DFT results

* MgTi$_{4}$SnC$_{2}$ [P-6m2, #187]: DFT-r2SCAN principal component of the electric field gradient at the magnesium site -2.01 ×10²¹ V/m², asymmetry parameter η of the Mg EFG tensor 0.00, magnitude of e²qQ/h at the Mg site 9.68 MHz, maximum magnesium nuclear quadrupole resonance (NQR) frequency 2.90 MHz, principal component of the electric field gradient at the tin site -30.3 ×10²¹ V/m², asymmetry parameter η of the Sn EFG tensor 0.00
* CaLa [P-3m1, #164]: DFT-r2SCAN perceptual lightness L* 83, CIELAB a* (+ red, − green) -2, b* coordinate in CIELAB colour space 4, CIELAB chroma 4